Simulation summary

Compound; Symmetry; Theory; P-type doping limit above the valence-band top [eV]; N-type doping limit below the conduction-band bottom [eV]
hexagonal LuInO3; P63cm; the study of doping limits (r2SCAN, against HSE06's band edges); 0.94; -1.04